| compound | space group | functional | distance to the convex hull [meV/atom] | atomization energy per atom [eV/atom] | mass per unit volume [g cm⁻³] | expt. |
|---|---|---|---|---|---|---|
| Cs2O2 | #71 | r2SCAN+rVV10 | 0.0 | 3.04 | 4.86 | density 4.74 g/cm³ (powder, X-ray density) |